First-principles data

Nb6NiGa [Pm-3] by DFT (r2SCAN) => B0 181 GPa